Calculated properties

formula  symmetry  theory  atomic volume [A^3/atom]
lanthanum indium gallium oxide LaIn7Ga24O48  Cm, monoclinic  B3LYP  12